Calculated properties

Calculations on AlTiVO6 (P42nm) with r2SCAN yield a Ti quadrupolar coupling constant C_Q (absolute value) of 7.97 MHz, a max. NQR freq. (Ti) of 1.70 MHz, an EFG tensor eigenvalue V_zz for V of 3.43 ×10²¹ V/m², a (V_xx − V_yy)/V_zz at the V site of 0.29, a V quadrupolar coupling constant C_Q (absolute value) of 4.31 MHz and a max. NQR freq. (V) of 0.915 MHz.

Calculations on La3PdAg2In3 (P-62m) with r2SCAN yield a stiffness coefficient c11 of 94.9 GPa, a stiffness coefficient c12 of 44.9 GPa, a stiffness coefficient c13 of 61.1 GPa, a stiffness coefficient c33 of 88.3 GPa and a stiffness coefficient c44 of 36.0 GPa.